{"formula": "SrVNO2", "sg": "#46", "xc": "PET-OMAD-S (machine-learned potential)", "unit cell volume [Å³]": 233.2, "number of formula units Z": 4}
{"formula": "CuAl4", "sg": "Ccce", "xc": "PET-OMat-S (machine-learned potential)", "unit cell volume (20 atoms) [Å³]": 338.9}
{"formula": "Mg2LaAgF8", "sg": "#139", "xc": "r²SCAN", "unit cell volume (24 atoms) [Å³]": 304.2}
{"formula": "Zr4GeO10", "sg": "R-3m", "xc": "GGA-PBEsol", "unit cell volume (hexagonal axes, Z = 3) [Å³]": 472.3, "volume per atom [Å³]": 10.50}
{"formula": "In3AlAs2Sb2", "sg": "#156", "xc": "r²SCAN", "unit cell volume [Å³]": 242.3, "number of formula units Z": 1, "volume per atom [Å³]": 30.29}
{"formula": "Ge3Si7", "sg": "#8", "xc": "GGA-PBE", "unit cell volume [Å³]": 428.7, "number of atoms in the cell": 20, "volume per atom [Å³]": 21.43}
{"formula": "UO3", "sg": "P212121", "xc": "LDA+U", "unit cell volume [Å³]": 210.8, "number of formula units Z": 4, "volume per atom [Å³]": 13.18}
{"formula": "Hf2TiSiC4", "sg": "#156", "xc": "r²SCAN", "unit cell volume [Å³]": 110.5, "number of atoms in the cell": 8}